When Y2Sn (Pnma) is calculated with r2SCAN meta-GGA, the Re(ε) at 633 nm is 3.6 and the ε_2 at 633 nm is 19.
We ran r2SCAN meta-GGA on lithium monoboride (P6₃/mmc, #194) and found that its ε_2 at 0.5 eV excluding the intraband (Drude) term is 27, its ε_2 at 0.75 eV excluding the intraband (Drude) term is 26, its ε_2 at 1 eV excluding the intraband (Drude) term is 20, its ε_2 at 1.25 eV excluding the intraband (Drude) term is 17, its ε_2 at 1.5 eV excluding the intraband (Drude) term is 15 and its ε_2 at 2 eV excluding the intraband (Drude) term is 6.1.
When Sn₂Se₃S (Pmn2₁, #31) is calculated with r2SCAN+rVV10 shifted to the HSE06 gap, the calculated E_onset − E_g is 0.68 eV, the photon energy at which the direct absorption coefficient reaches 10 μm⁻¹ is 2.33 eV, the optical absorption coefficient for vertical transitions at a wavelength of 589 nm is 3.8 per μm and the ideal solar cell efficiency η (thickness L = 0.5 μm, direct absorption) is 16.3 %.
We ran r2SCAN+rVV10 on TlH₄Cl (C2/m, #12) and found that its effective mass of electrons along the crystallographic b axis is 0.53 m₀, its electron effective mass at 3° from the c axis is 0.62 m₀ and its m_e* at 3° from the (100) plane normal is 0.82 m₀.
We ran r2SCAN meta-GGA on Pt₈PdCa₂Sr (R3̄m, #166) and found that its Re(ε) at 633 nm is -9.9 and its ε_2 at 633 nm is 23.
We ran r2SCAN with HSE06 band edges on Ti-site Al (Al(Ti)) in PX-phase lead titanate (remark: further charges may be stable) and found that its emission bandwidth at 300 K for electron capture by a center of charge 0 is 0.61 eV.
When Ni₃TeSe (P2₁/m, #11) is calculated with r2SCAN meta-GGA, the occupation n_3d per Ni atom is 8.9, the band center ε_3d − E_F of occupied Ni states is -2.10 eV, the occupation n_5s per Te atom is 1.8, the band center ε_5s − E_F of occupied Te states is -12.49 eV, the occupation n_5p per Te atom is 4.3 and the band center ε_5p − E_F of occupied Te states is -4.53 eV.
When TcLaO₄Cl (C2/m, #12) is calculated with r2SCAN meta-GGA, the calculated smallest direct band-gap energy E_g,dir is 0.47 eV.
When electron carriers in titanium orthosilicate (F4̄3m, #216) is calculated with r2SCAN with spin–orbit coupling, the maximum PF/τ at 300 K is 18 ×10¹⁰ W/(m K² s), the maximum PF/τ at 600 K is 27 ×10¹⁰ W/(m K² s) and the maximum PF/τ at 900 K is 28 ×10¹⁰ W/(m K² s).
When Ni₂Ca₅Sb (I4/mcm, #140) is calculated with r2SCAN meta-GGA, the volume per atom is 27.0 Å³/atom.
When CeTl₂P₂S₇ (P2₁/c, #14) is calculated with HSE06 hybrid DFT, the calculated band gap E_g is 3.13 eV.
We ran r2SCAN+D3 on Ta₃SeS₈ (P2₁/m, #11) and found that its magnetization M is 0.00 μB/atom.